DFT results

formula; space group; method; result
anti-Ruddlesden–Popper Ca4As2O; I4/mmm, No. 139; r2SCAN+rVV10; volume of the unit cell (Z = 2) 313.0 Å³
monoclinic NbVO5; Cm, No. 8; PET-OMAD-S (machine-learned potential); unit cell volume (Z = 2) 181.9 Å³
trigonal Sc3TiMnP5; P-3m1, No. 164; r2SCAN+rVV10; cell volume (Z = 2) 345.4 Å³
cubic K6SrCl8; Fm-3m, No. 225; r2SCAN+rVV10; "unit cell volume 1945 Å³; number of atoms in the cell 60"
Cs2SnI6; Fm-3m; MACE-MPA-0 (machine-learned potential); "unit cell volume 1736 Å³; number of formula units Z 4"
Sc5AsSe4; Immm; PET-OMAD-S (machine-learned potential); "unit-cell volume 393.3 Å³; number of formula units Z 2"
PdCo2Pt5Ni2; P2/m; r2SCAN+rVV10; "volume of the unit cell 135.0 Å³; number of atoms in the cell 10; volume per atom 13.50 Å³"
orthorhombic AtIBr2; Cmc21, No. 36; r2SCAN+D3(BJ); unit cell volume (16 atoms) 638.9 Å³